compound	symmetry	system	method	surface ionization energy [eV]
(111) CaY2Se2S2 surface	No. 10	S-terminated, with CaY2Se2 beneath, from the bulk band edges	r2SCAN+rVV10	5.44
(100) BaAgBi surface	No. 129	d_slab = 10.0 Å	LDA	2.98
(20-1) InSe surface	No. 12	-	r2SCAN+rVV10	5.80
(010) monoclinic La2SiO5 surface	-	O-terminated, with La beneath, from the bulk band edges	HSE	6.87
(10-2) γ0-Li2ZnSiO4 surface	-	Li-terminated, with O beneath, from the bulk band edges	r²SCAN	6.15
InAlSe2	Cc	(010) surface, 4.3 Å film	LDA	5.19
Ni3CoO4	R-3m	(101) surface	r²SCAN	4.15
(20-1) ZnSiAsP surface	No. 9	ZnP-terminated, with SiAs beneath, from the bulk band edges	r²SCAN	5.32
(100) Gd2AsO5 surface	No. 2	-	r²SCAN	6.22
(111) anti-bixbyite Ca3N2 surface	-	-	r²SCAN	2.38
(001) RuAl2 surface	No. 70	RuAl2-terminated, with RuAl2 beneath, from the bulk band edges	HSE	4.12
CaAsO3	P-1	(001) surface, ending in AsO2 over As, from the bulk band edges	r²SCAN	7.01
HgCdSe2	I-42d	(110) surface	r2SCAN+rVV10	5.73
(010) SrS2 surface	No. 15	d_slab = 11.2 Å	optB88-vdW	4.17
(101) Ba2OTe surface	No. 129	Te-terminated, with Ba beneath, from the bulk band edges	r2SCAN+rVV10	4.86
YCrTeO6	P-31c	(10-12) surface	r2SCAN+U	5.35